## InBa$_{2}$ (001) (Pnma, No. 62), terminated by Ba over In
r2SCAN meta-GGA results
workfunction: 2.2 eV

## InLa$_{5}$Se$_{4}$ (310) (I4/m, No. 87)
r2SCAN+rVV10 results
workfunction: 2.9 eV

## Fe2CuGe2 (Pmma), (100) surface, ending in FeCu over FeGe2
r2SCAN meta-GGA results
workfunction: 3.8 eV

## Mg$_{24}$Ho$_{5}$ (100) (I$\bar{4}$3m, No. 217), terminated by Ho over 2 Mg
r2SCAN meta-GGA results
workfunction: 3.3 eV